DFT results

Compound & Space group & Case & Theory & Remark & Result \\
\hline
AlB2-type MnB$_{2}$ & P6/mmm & - & r2SCAN & - & percentage lattice strain Δa/a at 1% volume dilatation 0.24; Δc/c (%) per 1% ΔV/V 0.52 \\
SnZn$_{2}$GeP$_{4}$ & I-4 & - & HSE06 with spin–orbit coupling & - & Seebeck coefficient α at 900 K without doping -74 μV/K \\
VCs$_{2}$TeSe$_{2}$ & C2/m & - & r2SCAN & - & Θ$_{CW}$ -277 K \\
InPtHf & P-62c & - & r2SCAN & - & electric field gradient V$_{zz}$ at In 7.12 ×10²¹ V/m²; EFG asymmetry parameter η at the In site 0.40 \\
MgHg3S4 & P-43m & - & PBEsol & doubtful: two programs disagree under PBEsol & ΔE$_{f}$ -0.48 eV per atom \\
CaAu10Ga2 & Fmmm & - & r2SCAN & - & ΔE$_{f}$ -0.24 eV per atom \\
BaHfP$_{2}$O$_{8}$ & P-3 & - & r2SCAN & - & average volume of barium atoms by Bader partitioning 24.9 Å3; average volume of hafnium atoms by Bader partitioning 9.8 Å3; average volume of phosphorus atoms by Bader partitioning 2.8 Å3; average volume of oxygen atoms by Bader partitioning 16.6 Å3 \\
CuCoGeS4 & Imma & at 600 K & r2SCAN & - & median free path of the heat carriers 66 nm; median v$_{g}$ (heat carriers) 3.4 km s⁻¹; median lifetime of heat-carrying phonons 15 ps \\
Si$_{3}$Ge(210) [diamond structure (310)]/TcP$_{3}$(100) interface & - & - & r2SCAN+rVV10 & - & W$_{sep}$ 1.90 J/m2; minimum atom–atom distance between film and substrate 2.24 Å; interface dipole potential -0.231 eV \\
BaCaNiF7 & P21/c & - & r2SCAN+U & - & effective mass m$_{n}$* for electrons 5° away from [101] 7.4 m₀; effective mass m$_{n}$* for electrons 23° away from [10−1] 49 m₀ \\
Zn$_{2}$MgCa$_{3}$N$_{2}$As$_{2}$ & Pm & - & PBEsol & doubtful & conduction-band effective mass 0.12 m₀ \\
ordered CaSe$_{0.5}$S$_{0.5}$ & P4/mmm & at a temperature of 600 K & r2SCAN & - & median free path of the heat carriers 16 nm; median v$_{g}$ (heat carriers) 2.9 km s⁻¹; median lifetime of heat-carrying phonons 6.3 ps \\